Simulation summary

With r²SCAN with HSE06 band edges, we obtain for C$_{49}$-TiSi$_{2}$/beryllium telluride (110) (remark: this method failed a lab check: a barrier's change between two contacts on one III–V crystal; this method failed a lab check: a barrier's change between two nitrides or other such compounds on Si or Ge) an electron barrier of 1.64 eV and a hole barrier of 0.76 eV.
Calculations on a Fm$\bar{3}$m gold(111)/Pnnm calcium chloride (100) Schottky contact with r²SCAN+rVV10 with HSE06 band edges (remark: this method failed a lab check: a barrier's change between two metals on one substrate) yield an electron barrier of 3.73 eV and a hole barrier of 3.31 eV.
With r²SCAN+rVV10 with HSE06 band edges, we obtain for 1L molybdenum disulfide on a niobium disulfide electrode (remark: this method failed a lab check: a barrier's change between two contacts, against spectra) an electron barrier of 1.72 eV and a hole barrier of 0.358 eV.
With r²SCAN with HSE06 band edges, we obtain for HfGe/SiGe(100) an electron barrier of 0.609 eV and a hole barrier of 0.425 eV.
Calculations on tantalum/F-terminated diamond(100) with r²SCAN with HSE06 band edges (remark: this method failed its lab check) yield an electron barrier of 1.21 eV and a hole barrier of 4.09 eV.
Calculations on indium/gallium nitride (000$\bar{1}$) with r²SCAN with HSE06 band edges (remark: this method failed its lab check) yield an electron barrier of 1.64 eV and a hole barrier of 1.52 eV.
Calculations on a R32 trinickel diselenide (01$\bar{1}$2)/I$\bar{4}$2d cadmium germanium arsenide (101) Schottky contact with r²SCAN+rVV10 with HSE06 band edges (remark: this method failed a lab check: a barrier's change between two metals on one substrate) yield an electron barrier of 0.17 eV and a hole barrier of 0.28 eV.
With r²SCAN with HSE06 band edges, we obtain for Sb on InAlP2(110) (remark: this method failed a lab check: a barrier's change between two contacts on one III–V crystal; this method failed a lab check: a barrier's change between two nitrides or other such compounds on Si or Ge) an electron barrier of 1.01 eV and a hole barrier of 1.22 eV.
Calculations on cobalt monosilicide/aluminum arsenide (001) with r²SCAN with HSE06 band edges (remark: this method failed a lab check: a barrier's change between two contacts on one III–V crystal; this method failed a lab check: a barrier's change between two nitrides or other such compounds on Si or Ge) yield an electron barrier of 0.97 eV and a hole barrier of 1.03 eV.
Calculations on rhenium monosilicide/silicon(100), with interfacial Au with r²SCAN with HSE06 band edges (remark: this method failed its lab check) yield an electron barrier of 0.58 eV and a hole barrier of 0.54 eV.
Calculations on niobium disilicide/indium phosphide (110) with r²SCAN with HSE06 band edges (remark: this method failed a lab check: a barrier's change between two contacts on one III–V crystal; this method failed a lab check: a barrier's change between two nitrides or other such compounds on Si or Ge) yield an electron barrier of 0.412 eV and a hole barrier of 0.924 eV.
Calculations on Rh2Sn on GaN(10-10) with r²SCAN with HSE06 band edges (remark: this method failed its lab check) yield an electron barrier of 1.60 eV and a hole barrier of 1.56 eV.